First-principles data

Crystal & Symmetry & Method & Result \\
\hline
α-Na₃AlF₆ & - & PBE & unit cell volume (20 atoms) 246.2 Å³ \\
spinel Mg₂GeO₄ & - & r2SCAN+U+rVV10 & volume of the unit cell 557.2 Å³; number of formula units Z 8; volume per atom 9.950 Å³ \\
AuPdSnBi & #156 & PBEsol & unit cell volume (4 atoms) 89.32 Å³ \\
CdHg2Se2Te & Cmc21 & r2SCAN & volume of the conventional unit cell (Z = 4) 751.0 Å³ \\
Ta₅W₂ & #166 & r2SCAN & unit cell volume (hexagonal axes) 364.1 Å³; number of atoms in the cell 21 \\
Sn₂GeSiN₄ & #26 & PET-OMat-S (machine-learned potential) & unit cell volume 218.6 Å³; number of formula units Z 2 \\
SnBr₂ & #62 & r2SCAN+rVV10 & unit cell volume 396.1 Å³; number of atoms in the cell 12 \\
InAlTe3 & C2/m & LDA & unit cell volume (Z = 4) 619.8 Å³ \\
AgAl₅ & #164 & r2SCAN & volume of the conventional unit cell (6 atoms) 96.89 Å³ \\
V₄HfCN₄ & #160 & MACE-MPA-0 (machine-learned potential) & cell volume V (hexagonal axes) 282.3 Å³; number of formula units Z 3; volume per atom 9.410 Å³ \\
Ba₂WO₅ & #99 & r2SCAN & unit cell volume (Z = 1) 142.6 Å³; volume per atom 17.83 Å³ \\
MoWN₂ & #44 & PET-OMat-S (machine-learned potential) & cell volume V 82.09 Å³; number of formula units Z 2 \\
A15 Nb₃Rh & - & PET-MAD-S 1.6 (machine-learned potential) & unit cell volume 135.9 Å³; number of atoms in the cell 8; volume per atom 16.99 Å³ \\
In₄GaAlN₃As₃ & #8 & PET-OMAD-S (machine-learned potential) & volume of the conventional unit cell (24 atoms) 466.5 Å³; volume per atom 19.44 Å³ \\
RuCoAl2 & P4/mmm & r2SCAN & unit cell volume (Z = 1) 49.37 Å³ \\
Ga₂AlSb₃ & #156 & SevenNet-l3i5 (machine-learned potential) & cell volume (6 atoms) 178.7 Å³ \\